{"formula": "IrZn4", "sg": "I4/m", "xc": "DFT (r2SCAN)", "absorptive part of the interband relative permittivity at 0.5 eV": 28, "absorptive part of the interband relative permittivity at 0.75 eV": 27, "absorptive part of the interband relative permittivity at 1 eV": 28, "absorptive part of the interband relative permittivity at 1.25 eV": 24, "absorptive part of the interband relative permittivity at 1.5 eV": 24, "absorptive part of the interband relative permittivity at 2 eV": 22}
{"formula": "TiPd4Au", "sg": "Cmme", "xc": "DFT (r2SCAN)", "absorptive part of the interband relative permittivity at 0.5 eV": 68, "absorptive part of the interband relative permittivity at 0.75 eV": 59, "absorptive part of the interband relative permittivity at 1 eV": 43, "absorptive part of the interband relative permittivity at 1.25 eV": 41, "absorptive part of the interband relative permittivity at 1.5 eV": 41, "absorptive part of the interband relative permittivity at 2 eV": 38}
{"formula": "CrNi9Zn2", "sg": "P4/mmm", "xc": "DFT (r2SCAN)", "absorptive part of the interband relative permittivity at 0.5 eV": 88, "absorptive part of the interband relative permittivity at 0.75 eV": 81, "absorptive part of the interband relative permittivity at 1 eV": 68, "absorptive part of the interband relative permittivity at 1.25 eV": 56, "absorptive part of the interband relative permittivity at 1.5 eV": 50, "absorptive part of the interband relative permittivity at 2 eV": 25}
{"formula": "Zr2IrPd", "sg": "P21/m", "xc": "DFT (r2SCAN)", "absorptive part of the interband relative permittivity at 3 eV": 16, "absorptive part of the interband relative permittivity at 5 eV": 12}
{"formula": "MgHfZn3", "sg": "Cmcm", "xc": "DFT (r2SCAN)", "absorptive part of the interband relative permittivity at 3 eV": 14, "absorptive part of the interband relative permittivity at 5 eV": 7.1}
{"formula": "ZrCrSi", "sg": "P4/nmm", "xc": "DFT (r2SCAN)", "absorptive part of the interband relative permittivity at 3 eV": 13, "absorptive part of the interband relative permittivity at 5 eV": 9.4}
{"formula": "LaGa4", "sg": "Imma", "xc": "DFT (r2SCAN)", "absorptive part of the interband relative permittivity at 0.5 eV": 116, "absorptive part of the interband relative permittivity at 0.75 eV": 75, "absorptive part of the interband relative permittivity at 1 eV": 66, "absorptive part of the interband relative permittivity at 1.25 eV": 56, "absorptive part of the interband relative permittivity at 1.5 eV": 47, "absorptive part of the interband relative permittivity at 2 eV": 29}
{"formula": "InAs3", "sg": "R-3m", "xc": "DFT (r2SCAN)", "absorptive part of the interband relative permittivity at 3 eV": 21, "absorptive part of the interband relative permittivity at 5 eV": 9.0}
{"formula": "YZn12", "sg": "I4/mmm", "xc": "DFT (r2SCAN)", "absorptive part of the interband relative permittivity at 0.5 eV": 57, "absorptive part of the interband relative permittivity at 0.75 eV": 52, "absorptive part of the interband relative permittivity at 1 eV": 44, "absorptive part of the interband relative permittivity at 1.25 eV": 31, "absorptive part of the interband relative permittivity at 1.5 eV": 30, "absorptive part of the interband relative permittivity at 2 eV": 37}
{"formula": "Y5NiRu4", "sg": "P4/mmm", "xc": "DFT (r2SCAN)", "absorptive part of the interband relative permittivity at 0.5 eV": 52, "absorptive part of the interband relative permittivity at 0.75 eV": 29, "absorptive part of the interband relative permittivity at 1 eV": 20, "absorptive part of the interband relative permittivity at 1.25 eV": 17, "absorptive part of the interband relative permittivity at 1.5 eV": 14, "absorptive part of the interband relative permittivity at 2 eV": 11}
{"formula": "Sc4CuGaO", "sg": "Cmcm", "xc": "DFT (r2SCAN)", "absorptive part of the interband relative permittivity at 3 eV": 11, "absorptive part of the interband relative permittivity at 5 eV": 7.0}
{"formula": "CaLaPd4Ga2", "sg": "P-6m2", "xc": "DFT (r2SCAN)", "absorptive part of the interband relative permittivity at 3 eV": 8.6, "absorptive part of the interband relative permittivity at 5 eV": 5.4}
{"formula": "YPd5P", "sg": "P4/mmm", "xc": "DFT (r2SCAN)", "absorptive part of the interband relative permittivity at 3 eV": 12, "absorptive part of the interband relative permittivity at 5 eV": 11}
{"formula": "Cr2CoB2", "sg": "Immm", "xc": "DFT (r2SCAN)", "absorptive part of the interband relative permittivity at 3 eV": 18, "absorptive part of the interband relative permittivity at 5 eV": 9.0}
{"formula": "Pt2AuZn5", "sg": "I4/mmm", "xc": "DFT (r2SCAN)", "absorptive part of the interband relative permittivity at 0.5 eV": 80, "absorptive part of the interband relative permittivity at 0.75 eV": 41, "absorptive part of the interband relative permittivity at 1 eV": 27, "absorptive part of the interband relative permittivity at 1.25 eV": 30, "absorptive part of the interband relative permittivity at 1.5 eV": 18, "absorptive part of the interband relative permittivity at 2 eV": 8.3}
{"formula": "MgNi6As3P", "sg": "P-6m2", "xc": "DFT (r2SCAN)", "absorptive part of the interband relative permittivity at 0.5 eV": 98, "absorptive part of the interband relative permittivity at 0.75 eV": 65, "absorptive part of the interband relative permittivity at 1 eV": 41, "absorptive part of the interband relative permittivity at 1.25 eV": 22, "absorptive part of the interband relative permittivity at 1.5 eV": 17, "absorptive part of the interband relative permittivity at 2 eV": 14}
{"formula": "BaPt4Ga4", "sg": "P42/nmc", "xc": "DFT (r2SCAN)", "absorptive part of the interband relative permittivity at 3 eV": 8.9, "absorptive part of the interband relative permittivity at 5 eV": 6.2}
{"formula": "Sr2NiPd3Sn4", "sg": "P-4m2", "xc": "DFT (r2SCAN)", "absorptive part of the interband relative permittivity at 3 eV": 4.9, "absorptive part of the interband relative permittivity at 5 eV": 6.9}
{"formula": "YScZr2As4", "sg": "P2/m", "xc": "DFT (r2SCAN)", "absorptive part of the interband relative permittivity at 3 eV": 10, "absorptive part of the interband relative permittivity at 5 eV": 11}
{"formula": "PtGa2Al8", "sg": "C2/m", "xc": "DFT (r2SCAN)", "absorptive part of the interband relative permittivity at 3 eV": 16, "absorptive part of the interband relative permittivity at 5 eV": 3.8}
{"formula": "Pd6PtGe", "sg": "Cmmm", "xc": "DFT (r2SCAN)", "absorptive part of the interband relative permittivity at 3 eV": 13, "absorptive part of the interband relative permittivity at 5 eV": 5.7}
{"formula": "CaNbVIr2", "sg": "I-4m2", "xc": "DFT (r2SCAN)", "absorptive part of the interband relative permittivity at 0.5 eV": 47, "absorptive part of the interband relative permittivity at 0.75 eV": 50, "absorptive part of the interband relative permittivity at 1 eV": 30, "absorptive part of the interband relative permittivity at 1.25 eV": 19, "absorptive part of the interband relative permittivity at 1.5 eV": 18, "absorptive part of the interband relative permittivity at 2 eV": 17}
{"formula": "Sc5SbTe4", "sg": "Immm", "xc": "r2SCAN+rVV10", "absorptive part of the interband relative permittivity at 3 eV": 7.1, "absorptive part of the interband relative permittivity at 5 eV": 8.3}
{"formula": "SrIrAl11", "sg": "C2/m", "xc": "DFT (r2SCAN)", "absorptive part of the interband relative permittivity at 0.5 eV": 128, "absorptive part of the interband relative permittivity at 0.75 eV": 88, "absorptive part of the interband relative permittivity at 1 eV": 65, "absorptive part of the interband relative permittivity at 1.25 eV": 49, "absorptive part of the interband relative permittivity at 1.5 eV": 41, "absorptive part of the interband relative permittivity at 2 eV": 30}